Computed values

| formula | symmetry | method | remark | result |
|---|---|---|---|---|
| NaAuS4O14 | P21/c | DFT-r2SCAN | - | cell volume V (Z = 2) 590.0 Å³ |
| HfTiTe6 | Pm | r²SCAN+D3(BJ)-ATM | - | conventional cell volume 227.1 Å³; number of atoms in the cell 8 |
| Y6Ni3Rh3Bi4Sb2 | Pmm2 | DFT-r2SCAN | - | unit cell volume 414.2 Å³; number of atoms in the cell 18; volume per atom 23.01 Å³ |
| TiCuAl2 | P4/mmm | MACE-MPA-0 (machine-learned potential) | doubtful: it relaxed to a cell whose proportions differ from the given one's by over 8% | cell volume V (Z = 1) 58.19 Å³; volume per atom 14.55 Å³ |
| LiAg | P-6m2 | DFT-PBEsol | - | conventional cell volume (2 atoms) 31.54 Å³; volume per atom 15.77 Å³ |
| BaSr3F4Cl4 | I4mm | DFT-PBE | - | unit-cell volume (24 atoms) 513.0 Å³ |
| LaCrS3 | R-3 | DFT-PBEsol | - | volume of the unit cell (hexagonal axes) 575.3 Å³; number of atoms in the cell 30 |
| Hf3Nb2Pt | Cmmm | SevenNet-l3i5 (machine-learned potential) | - | unit cell volume 233.9 Å³; number of formula units Z 2 |
| Na2Pb3Br8 | C2/m | r²SCAN+rVV10 | - | cell volume V 873.3 Å³; number of atoms in the cell 26 |
| Ga2TeSe4 | I4/m | DFT-PBEsol | - | volume of the conventional unit cell (14 atoms) 351.7 Å³ |
| NbW3Co2Ni2Ge4 | Pm | SevenNet-0 (machine-learned potential) | - | unit cell volume 166.5 Å³; number of atoms in the cell 12; volume per atom 13.88 Å³ |
| tungstia | Pm-3m | PET-OMat-S (machine-learned potential) | - | cell volume V 57.39 Å³; number of atoms in the cell 4 |